DFT results

Crystal  Symmetry  Method  Result
potassium zinc gallium phosphide KZnGa₂P₃  Ama2, No. 40  r2SCAN  cell volume (28 atoms) 619.4 Å³
bismuth selenide Bi₈Se₃  R3̄m, No. 166  r2SCAN+rVV10  cell volume (hexagonal axes) 1072 Å³; number of formula units Z 3
AuIn3O6  P-1  r2SCAN  cell volume (Z = 1) 123.6 Å³
ordered Hg₀.₅Zn₀.₅S  I4̄2d, No. 122  r2SCAN  cell volume 359.9 Å³; number of atoms in the cell 16; volume per atom 22.50 Å³
wurtzite indium arsenide  -  PBE  cell volume (Z = 2) 117.6 Å³; volume per atom 29.41 Å³
Cr₂O₁₃P₃  P2₁/c, No. 14  r2SCAN+U  cell volume 892.1 Å³; number of atoms in the cell 72
Cr₂Ir intermetallic  Cmcm, No. 63  HSE06  cell volume (Z = 4) 148.4 Å³
MnRuOsSn intermetallic  F4̄3m, No. 216  r2SCAN  cell volume 240.5 Å³; number of atoms in the cell 16
lanthanum bismuth palladium selenide La₄BiPdSe₃  R3m, No. 160  r2SCAN+rVV10  cell volume (hexagonal axes, Z = 3) 780.3 Å³; volume per atom 28.90 Å³
WCu intermetallic  R3̄m, No. 166  PBEsol  cell volume (hexagonal axes, 6 atoms) 83.59 Å³; volume per atom 13.93 Å³
Ta₃W intermetallic  Immm, No. 71  EAM (force field)  cell volume 139.1 Å³; number of formula units Z 2; volume per atom 17.39 Å³
spinel CdS₄Sc₂  -  LDA  cell volume 1186 Å³; number of formula units Z 8
RbK2TbV2O8  P-3m1  r2SCAN  cell volume 234.5 Å³; number of formula units Z 1; volume per atom 16.75 Å³
Pb3Zn2STe4  Cm  optB88-vdW  cell volume 733.5 Å³; number of formula units Z 2
STe₂  Fmmm, No. 69  HSE06+D3(BJ)  cell volume (12 atoms) 333.4 Å³; volume per atom 27.78 Å³
NaNi₂Pt₄Au₃ intermetallic  R3̄m, No. 166  r2SCAN  cell volume (hexagonal axes, Z = 6) 927.0 Å³; volume per atom 15.45 Å³